DFT results

* BaPtS3 (P6_3/mmc): r2SCAN energy above the convex hull 63 meV/atom, E_coh 4.49 eV per atom, density ρ 5.97 g/cc, formation energy with SOC -1.182 eV per atom
* Pt3Au2 (P-3m1): EAM (force field) lowest optical-branch frequency at the BZ center (negative for an imaginary mode) 28.18 cm^-1
* hexagonal ZnS, uniaxial [1-100] strain of +0.75%: PBEsol lowest optical-branch frequency at the BZ center (negative for an imaginary mode) 68.80 cm^-1, mean phonon thermal conductivity κph at a temperature of 300 K 39.63 W/m-K, κph(300 K) perpendicular to the c axis 39.88 W/m-K, lattice thermal conductivity parallel to c (300 K) 39.15 W/m-K, lattice thermal conductivity (κxx + κyy + κzz)/3 at 300 K with one isotope per element 44.85 W/m-K [experimental value: ZnS (cubic, F-43m): thermal conductivity = 27 W/(m K) (single crystal, undoped); unstrained ZnS (phase not stated): thermal conductivity = 27 W/(m K) (grade ZnS(m)); unstrained ZnS (wurtzite, P63mc): thermal conductivity = 27 W/(m K) (in the basal plane)]
* LiBaSb (P6_3/mmc), free carriers (electrons): HSE06 + spin-orbit coupling maximum PF/τ at 300 K 12 ×10¹⁰ W/(m K² s), maximum PF/τ at 600 K 35 ×10¹⁰ W/(m K² s), maximum PF/τ at 900 K 63 ×10¹⁰ W/(m K² s)
* La3AgSn2 (Pnma): r2SCAN μ0M 0.12 T, Fermi-level spin polarization 56 %
* HfO2 (Pca21), Al on Hf's site next to Zr on Hf's site: HSE06 (remark: the host may rearrange around Al_Hf–Zr_Hf(+2); shallow levels aren't counted) highest thermodynamically stable charge state 2 e
* Ba3UVS6 (R-3c), T/K = 600: r2SCAN+rVV10 wavenumber below which modes carry 50% of the heat in a polycrystal with 100 nm grains 43 cm^-1, wavenumber below which modes carry 90% of the heat in a polycrystal with 100 nm grains 111 cm^-1
* RbCdInF6 (Imma): r2SCAN principal EFG component Vzz at the Rb site -2.20 ×10²¹ V/m², asymmetry parameter of the electric field gradient at Rb 0.22, Rb quadrupolar coupling constant CQ (absolute value) 7.09 MHz, highest-frequency Rb NQR line 3.57 MHz, principal EFG component Vzz at the Cd site -7.94 ×10²¹ V/m², asymmetry parameter of the electric field gradient at Cd 0.82
* tetragonal SnO2 (101)/palmierite-type Sr3V2O8 (0001): r2SCAN+rVV10 W_sep 1.25 J/m2, shortest nearest-neighbour distance across the interface 2.09 Å, interfacial dipole 4.33 eV
* Ca2Ta2O7 (C2/m), (0 2 1) surface, O-terminated, with O beneath: r2SCAN vertical relaxation of surface oxygen (negative towards the centre of the slab) -0.22 Å
* Ca2Cu4Zn3Al (P-4m2): r2SCAN density ρ 5.34 g/cc
* orthorhombic Ni2Ge: r2SCAN average on-site IFC (Ni) 123 N/m, average on-site IFC (Ge) 178 N/m
* Sc2InBN4 (Pm): AM05 (remark: doubtful: it includes the strain energy of another functional's geometry) E_form -0.80 eV per atom
* ScZnGe (P6_3/mmc): r2SCAN principal EFG component Vzz at the Zn site 1.77 ×10²¹ V/m², asymmetry parameter of the electric field gradient at Zn 0.00, Zn quadrupolar coupling constant CQ (absolute value) 5.23 MHz, highest-frequency Zn NQR line 1.57 MHz, principal EFG component Vzz at the Ge site -0.63 ×10²¹ V/m², asymmetry parameter of the electric field gradient at Ge 0.00
* weberite-type Na2NiAlF7: r2SCAN+U calculated bandgap 5.34 eV
* La8Sb3Te4Se (R-3m): r2SCAN+rVV10 nearest-neighbour La–Se distance 3.13 Å, nearest-neighbour La–Sb distance 3.19 Å, nearest-neighbour La–Te distance 3.26 Å
* SrLa2Zn9 (R-3m): r2SCAN La quadrupolar coupling constant CQ (absolute value) 31.3 MHz, highest-frequency La NQR line 6.71 MHz
* RbTl3In4Se4 (Cm): PBEsol V/N 30.5 Å3/atom
* RhPd3Pt2 (P4/mmm): r2SCAN V/N 14.9 Å3/atom
* BaSr3O4 (Pm-3m): r2SCAN ion-clamped dielectric constant 3.62, vibrational part of the static dielectric constant 26.9, refractive index n 1.90, double refraction 0.000, normal-incidence reflectivity from ε∞ 0.097, electronic contribution to the polarizability 16.3 Å³ per formula unit
* zinc-blende BN (100) covered by orthorhombic PdSe2 (001): r2SCAN+rVV10 with HSE06 band edges valence-band edge of the film above that of the substrate 0.788 eV
* SrMgAg4Al2 (R-3m): r2SCAN principal EFG component Vzz at the Sr site -1.28 ×10²¹ V/m², asymmetry parameter of the electric field gradient at Sr 0.00, Sr quadrupolar coupling constant CQ (absolute value) 9.45 MHz, highest-frequency Sr NQR line 1.57 MHz, principal EFG component Vzz at the Mg site 0.07 ×10²¹ V/m², asymmetry parameter of the electric field gradient at Mg 0.00
* TlPO3 (P2_1/c), free carriers (electrons): HSE06 + spin-orbit coupling Seebeck coefficient (1e+18 cm⁻³ doping, 300 K) -494 uV/K, Seebeck coefficient (1e+19 cm⁻³ doping, 300 K) -298 uV/K, Seebeck coefficient (1e+20 cm⁻³ doping, 300 K) -122 uV/K
* Cu2MgSiSe2S2 (Fmm2): r2SCAN maximum thickness-shear electromechanical coupling coefficient k² 1.6 %, maximum effective transverse piezoelectric coefficient e31,f 0.33 C/m², highest figure of merit for piezoelectric energy harvesting 1.4 GPa